When CaGeSe<sub>2</sub> (space group #31) is calculated with r2SCAN+rVV10 shifted to the HSE06 gap, the static index of refraction (electronic only) is 3.35, the ε<sub>inf</sub> is 11.2, the real refractive index (589 nm) is 3.95, the Δn(λ → ∞) is 0.541, the birefringence at 589 nm is 0.987 and the lowest photon energy with direct absorption coefficient α<sub>dir</sub> ≥ 1 μm⁻¹ is 1.41 eV.
When SrBi2Ta2O9 (space group I4/mmm) is calculated with r2SCAN, the first-neighbor distance r(Ta–O) is 1.88 Å, the first-neighbor distance r(Bi–O) is 2.30 Å and the first-neighbor distance r(Sr–O) is 2.73 Å.